[DFT-r2SCAN] Sc3Pt4Al4 (space group Immm): average QTAIM charge of Sc = 1.67 e, average QTAIM charge of Pt = -3.10 e, average QTAIM charge of Al = 1.85 e
[r²SCAN+rVV10] ZnBrCl (space group Cmc21): average QTAIM charge of Zn = 1.11 e, average QTAIM charge of Br = -0.50 e, average QTAIM charge of Cl = -0.60 e